DFT results

CsLiTe2 [I-42d] was studied in r2SCAN+rVV10, where its quadrupole coupling size (Li) equals 0.070 MHz, its highest NQR line (Li) equals 0.035 MHz and its field gradient Vzz (Te) equals 74.0 ×10²¹ V/m².

Within r2SCAN+rVV10, Sb4O5F2 [#14] is found to have a hole mass (at 17° from the normal to the bc plane) of 0.49 m_e, a hole mass (along b) of 0.89 m_e and a hole mass (at 17° from c) of 1.4 m_e.

Within r2SCAN+rVV10, tetragonal Ca2ZnN2(001) covered by trigonal CaZn2As2(0001), fit 2 is found to have a work of separation of 1.27 J/m², a shortest distance across of 1.95 Å and an interface dipole of 3.00 eV.

rhombohedral B13C2 was studied in r2SCAN, where its energy of formation equals -0.1 eV/atom.

Within r2SCAN, TiNb(PO4)3 [R3c] is found to have a quadrupole coupling size (Nb) of 19.1 MHz, a highest NQR line (Nb) of 3.19 MHz, a field gradient Vzz (P) of -2.02 ×10²¹ V/m² and a field gradient's asymmetry (P) of 0.42.

Within PBEsol, Ti6MoCo5 [#71] is found to have an energy of formation of -0.4 eV/atom.

Within r2SCAN, ZnGeF6 [#225] (remark: has imaginary modes; without LO-TO splitting) is found to have a top optical phonon of 699 cm-1.

Within r2SCAN+rVV10, K2TeSe3 [#14] is found to have a bulk over shear modulus of 2.17, a longitudinal sound speed of 2.46 km/s, a transverse sound speed of 1.31 km/s, a mean sound speed of 1.46 km/s, a Debye temperature of 134 K and a minimum lattice thermal conductivity of 0.27 W/(m K).

PdSi on Si(110), with interfacial Zr was studied in r2SCAN, where its interface energy equals 0.57 J/m².

SrAg2O2 [#141] was studied in r2SCAN, where its energy above hull equals 49 meV/atom, its cohesive energy equals 3.92 eV/atom and its density equals 6.68 g/cm³.

Within MACE-MPA-0 (machine-learned potential), Sc2MnNi2Sn [#164] is found to have an energy of formation of -0.4 eV/atom.

Within r2SCAN, La2Mo2Ge2C [#12] is found to have an energy of formation of -0.6 eV/atom.